When ZnIr2Te4 [#227] is calculated with r2SCAN+rVV10, the unit cell volume (56 atoms) is 1402 Å³ and the volume per atom is 25.04 Å³.
When CuPd2F6 [#15] is calculated with r2SCAN+U+rVV10, the unit cell volume is 480.6 Å³, the number of atoms in the cell is 36 and the volume per atom is 13.35 Å³.
When CsNaO2 [#15] is calculated with HSE06 hybrid DFT, the unit cell volume is 336.9 Å³ and the number of formula units Z is 4.
We ran GGA-PBEsol on SrScAgTe3 [#63] and found that its cell volume (Z = 4) is 670.2 Å³.
When V2Zn5Pt [#21] is calculated with GGA-PBEsol, the conventional cell volume (Z = 2) is 220.0 Å³ and the volume per atom is 13.75 Å³.
We ran DFT-LDA on CoNi2Ge6 [#139] and found that its unit cell volume (18 atoms) is 261.2 Å³ and its volume per atom is 14.51 Å³.
We ran r2SCAN meta-GGA on CuBeAlSi2S7 [#144] and found that its unit-cell volume is 770.0 Å³ and its number of atoms in the cell is 36.
When BaLaTi2O6 [#225] is calculated with SevenNet-0 (machine-learned potential), the volume of the unit cell is 509.5 Å³ and the number of formula units Z is 4.
When SrSn3S4 [#166] is calculated with LAK, the unit cell volume (hexagonal axes, Z = 3) is 650.8 Å³ and the volume per atom is 27.12 Å³.
We ran PET-OMat-S (machine-learned potential) on CrIr3 [#221] and found that its cell volume (Z = 1) is 55.65 Å³ and its volume per atom is 13.91 Å³.
We ran GGA-PBE on SrIr2 [Fd-3m] and found that its unit cell volume (Z = 8) is 465.6 Å³ and its volume per atom is 19.40 Å³.
When IrAgCuAl [F-43m] is calculated with r2SCAN+rVV10, the volume of the unit cell is 221.2 Å³ and the number of formula units Z is 4.
We ran GGA-PBEsol on RuReO4 [#109] and found that its unit cell volume is 252.7 Å³ and its number of formula units Z is 4.
When CaLaAuTe3 [P21/m] is calculated with r2SCAN+rVV10, the volume of the unit cell is 379.3 Å³ and the number of formula units Z is 2.
We ran r2SCAN meta-GGA on Cu2ZnSiO4 [#12] and found that its unit cell volume (16 atoms) is 165.4 Å³ and its volume per atom is 10.34 Å³.
When Sr3Cu4Zn2 [#12] is calculated with r2SCAN meta-GGA, the cell volume (Z = 2) is 398.9 Å³ and the volume per atom is 22.16 Å³.